Calculated properties

Q: What does r²SCAN+rVV10 give for Y3ScSb4 (space group P2/c, No. 13)?
A: The bulk resistivity times mean free path along the axis where the product is largest is 73.2 ×10⁻¹⁶ Ω m².

Task: estimate the r²SCAN result for Ca5Au2In (space group I4/mcm, No. 140).
Answer: bulk resistivity times mean free path along the axis where the product is largest 31.0 ×10⁻¹⁶ Ω m²

Task: estimate the r²SCAN result for Fe2Ni5Pt5 (space group C2/m).
Answer: bulk resistivity times mean free path along the axis where the product is largest 13.6 ×10⁻¹⁶ Ω m² and transport spin polarization P_t 55 %

Q: What does r²SCAN give for FePd6Cu (space group P4/mmm)?
A: The bulk resistivity times mean free path along the axis where the product is largest is 9.46 ×10⁻¹⁶ Ω m² and the transport spin polarization P_t is 35 %.

Task: estimate the r²SCAN result for HfIn3 (space group I4/mmm, No. 139).
Answer: bulk resistivity times mean free path along the axis where the product is largest 19.3 ×10⁻¹⁶ Ω m²

Task: estimate the r²SCAN result for MgRuP (space group P-62m, No. 189).
Answer: bulk resistivity times mean free path along the axis where the product is largest 69.0 ×10⁻¹⁶ Ω m²

Task: estimate the r²SCAN result for Y5NbRu6 (space group Immm, No. 71).
Answer: bulk resistivity times mean free path along the axis where the product is largest 13.3 ×10⁻¹⁶ Ω m²

Q: What does r²SCAN give for PdSn2 (space group I41/acd)?
A: The bulk resistivity times mean free path along the axis where the product is largest is 27.0 ×10⁻¹⁶ Ω m².

Task: estimate the r²SCAN result for Ta4Nb5In (space group P4/mmm, No. 123).
Answer: bulk resistivity times mean free path along the axis where the product is largest 36.4 ×10⁻¹⁶ Ω m²

Q: What does r²SCAN give for LaGeSi (space group Imma, No. 74)?
A: The bulk resistivity times mean free path along the axis where the product is largest is 16.4 ×10⁻¹⁶ Ω m².

Q: What does r²SCAN give for Y2Ni4GeP3 (space group P-4m2, No. 115)?
A: The bulk resistivity times mean free path along the axis where the product is largest is 25.4 ×10⁻¹⁶ Ω m².

Q: What does r²SCAN give for Ti4WCo3 (space group P4/mmm, No. 123)?
A: The bulk resistivity times mean free path along the axis where the product is largest is 20.2 ×10⁻¹⁶ Ω m² and the transport spin polarization P_t is 29 %.